Computed values

With SCAN+rVV10, we obtain for Co$_{6}$Fe$_{8}$MnNi (Fmmm, orthorhombic) (remark: another spin order may be lower) a net moment of 38.19 μB/formula unit.
With vdW-DF3-opt2, we obtain for KIF6 (R-3) a total magnetic moment of 0.00 μB per formula unit.
Calculations on Ca$_{2}$CrO$_{6}$Re (Fm$\bar{3}$m, cubic) with DFT-r2SCAN yield a magnetic moment per formula unit of 1.0 μB.
With DFT-r2SCAN, we obtain for F$_{6}$SnTi (P2$_{1}$3, cubic) a net magnetic moment of 0.00 μB/formula unit.
With DFT-r2SCAN, we obtain for RbHTeO3 (P-1) a magnetic moment per formula unit of 0.00 μB.
With r2SCAN+rVV10, we obtain for BaO$_{3}$W (Pm$\bar{3}$m, cubic) a total magnetic moment per formula unit of 0.00 μB.
With DFT-PBE, we obtain for EuK$_{4}$Si$_{2}$Te$_{6}$ (R3, rhombohedral) a total magnetization of 7.00 μB per formula unit.
With DFT-r2SCAN, we obtain for Co$_{3}$Mn$_{2}$Y (P6/mmm, hexagonal) a magnetic moment of 11.06 μB per formula unit.
Calculations on Pr9In3N2 (P-3m1) with DFT-r2SCAN (remark: 4f moments left out) yield a magnetic moment per formula unit of 0.00 μB.
With rSCAN, we obtain for VAg3 (P63/mmc) a net magnetic moment of 0.00 μB/formula unit.
With DFT-r2SCAN, we obtain for BeBr$_{4}$Li$_{4}$Te (P3m1, trigonal) a total magnetic moment of 0.00 μB/formula unit.
Calculations on Be$_{3}$O$_{4}$Sr (P$\bar{6}$2c, hexagonal) with r2SCAN+rVV10 yield a net magnetic moment of 0.00 μB per formula unit.
With r2SCAN+U, we obtain for Ge$_{2}$O$_{5}$Ti$_{2}$ (P2$_{1}$, monoclinic) (remark: the magnetic order is undecided) a total magnetic moment of 0.25 μB per formula unit.
With DFT-r2SCAN, we obtain for IrMgY$_{4}$ (F$\bar{4}$3m, cubic) a magnetic moment of 0.00 μB/formula unit.
Calculations on Be$_{24}$Hf$_{23}$Te$_{24}$Zr$_{2}$ (Pmm2, orthorhombic) with r2SCAN+rVV10 yield a net magnetic moment of 0.00 μB per formula unit.
Calculations on Ag3CuCl4 (Pmn21) with DFT-r2SCAN yield a magnetic moment per formula unit of 0.00 μB.
With r2SCAN+U, we obtain for SrCo3O6 (C2) a total magnetic moment of 0.00 μB per formula unit.
Calculations on D022 Pt$_{3}$V with B3LYP yield a net moment per formula unit of 1.33 μB.
Calculations on MnS$_{2}$Sc$_{2}$Se$_{2}$ (P1, triclinic) with TPSS (remark: another spin order may be lower) yield a net magnetic moment per f.u. of 5.00 μB.
With r2SCAN+rVV10, we obtain for AgAs$_{2}$Ba$_{2}$Li (P$\bar{6}$m2, hexagonal) a total magnetic moment per formula unit of 0.00 μB.
With DFT-HSE06, we obtain for K$_{3}$NaO$_{8}$W$_{2}$ (C2/c, monoclinic) a net magnetic moment of 0.00 μB/formula unit.
Calculations on C$_{3}$H$_{4}$SeS (P$\bar{1}$, triclinic) with PBE+D3 yield a magnetic moment of 0.00 μB/formula unit.
Calculations on RhW$_{2}$Zn (P4/mmm, tetragonal) with DFT-r2SCAN yield a net magnetic moment per f.u. of 0.00 μB.
Calculations on Fe$_{3}$Hf$_{4}$Zn (P4/mmm, tetragonal) with DFT-r2SCAN yield a total spin moment per formula unit of 0.50 μB.
Calculations on Sc$_{4}$Se$_{3}$Ti (Cmmm, orthorhombic) with DFT-r2SCAN (remark: not the ground state) yield a net magnetic moment of 3.54 μB per formula unit.
Calculations on CuMnSe$_{3}$Sr (P2$_{1}$/m, monoclinic) with PBEsol+SOC yield a net magnetic moment per f.u. of 4.00 μB.
With DFT-PBE, we obtain for Ni$_{3}$Sn$_{2}$Ti$_{2}$ (R3m, rhombohedral) a net moment per formula unit of 0.00 μB.
With DFT-r2SCAN, we obtain for Mg$_{4}$O$_{16}$S$_{3}$Se (P$\bar{4}$m2, tetragonal) a total magnetization of 0.00 μB per formula unit.
With TASK, we obtain for Co$_{2}$CuSn$_{2}$ (Pmma, orthorhombic) (remark: another spin order may be lower) a total magnetic moment of 1.90 μB/formula unit.
With DFT-PBEsol, we obtain for Co$_{4}$NbNi (F$\bar{4}$3m, cubic) a net magnetic moment of 3.95 μB per formula unit.
With BEEF-vdW, we obtain for C$_{4}$Fe$_{4}$U (I4/m, tetragonal) (remark: another spin order may be lower) a net moment of 4.33 μB/formula unit.
Calculations on MgMo2O7 (P21/c) with DFT-r2SCAN yield a net moment per formula unit of 0.00 μB.